Computed values

| Formula | Space group | Functional | Result |
|---|---|---|---|
| Cs2SnCdCl6 | P4/mmm | LDA | cell volume 296.4 Å³; number of atoms in the cell 10 |
| Hf2Zr2O | P4/mmm, tetragonal | HSE06 | volume of the conventional unit cell (5 atoms) 92.75 Å³; volume per atom 18.55 Å³ |
| LiBeAs | P4/nmm | SevenNet-0 (machine-learned potential) | unit cell volume 87.28 Å³; number of formula units Z 2 |
| ZrSeTe | R3m, rhombohedral | PBE+D3(BJ) | unit cell volume (hexagonal axes, 9 atoms) 241.2 Å³ |
| Ni25Si9 | P-3 | r2SCAN | unit cell volume 361.8 Å³; number of atoms in the cell 34; volume per atom 10.64 Å³ |
| SrGa2 | P6/mmm | r2SCAN | conventional cell volume 76.96 Å³; number of atoms in the cell 3; volume per atom 25.65 Å³ |
| TiMnRhGe | F-43m, cubic | PBEsol | cell volume V 207.9 Å³; number of formula units Z 4 |
| Ca2CrMoO8 | I-4m2 | r2SCAN | unit cell volume (24 atoms) 345.2 Å³ |
| In3GaSe2S2 | R3m, rhombohedral | LDA | volume of the conventional unit cell (hexagonal axes) 603.9 Å³; number of formula units Z 3 |
| TlOBr | Pmmn, orthorhombic | rev-vdW-DF2 | unit cell volume (6 atoms) 140.8 Å³ |
| Cu2PtAl3 | P4/mmm, tetragonal | r2SCAN | unit cell volume 80.97 Å³; number of atoms in the cell 6 |
| Ta2NbWAg2 | Cmmm, orthorhombic | PBEsol | unit cell volume 206.0 Å³; number of formula units Z 2 |
| Ti3Cu4SiGe | P-6 | PET-OMAD-S (machine-learned potential) | cell volume (9 atoms) 121.7 Å³; volume per atom 13.53 Å³ |
| Hf2Ag | Cmcm | PBEsol | unit cell volume 233.8 Å³; number of formula units Z 4 |
| In2SeS | P63mc, hexagonal | r2SCAN+rVV10 | unit cell volume 223.8 Å³; number of formula units Z 2; volume per atom 27.97 Å³ |
| AlGaSSe2 | R3m, rhombohedral | HSE06+D3 | unit-cell volume (hexagonal axes, 15 atoms) 330.3 Å³ |